{"compound": "Ti₃S₃SeTe₂", "space_group": "P31m", "method": "HSE06+D3(BJ)", "unit-cell volume (Z = 1) [Å³]": 185.8}
{"compound": "HfTaSi2", "space_group": "P4/mmm", "method": "MACE-MPA-0 (machine-learned potential)", "unit-cell volume (4 atoms) [Å³]": 70.92}
{"compound": "OsReO₆", "space_group": "P4/mmm", "method": "r2SCAN meta-GGA", "unit-cell volume [Å³]": 104.6, "number of formula units Z": 1}
{"compound": "Pb₂TiO(SeO₃)₂ClF", "space_group": "P2₁", "method": "r²SCAN+rVV10", "unit-cell volume (28 atoms) [Å³]": 439.3, "volume per atom [Å³]": 15.69}